Calculated properties

Calculations on NaLiAl2Se4 (I-4, No. 82) with a learned potential, harmonic, at constant volume, on a structure that the potential relaxed and DFT didn't yield a harmonic vibrational heat capacity at T = 298 K using a machine-learning force field (MLFF) of 180.0 J/(mol K).

Calculations on NaMgF3 (R3c, No. 161) with a learned potential, harmonic, at constant volume, on a structure that the potential relaxed and DFT didn't yield a harmonic vibrational heat capacity at T = 298 K using a machine-learning force field (MLFF) of 104.5 J/(mol K).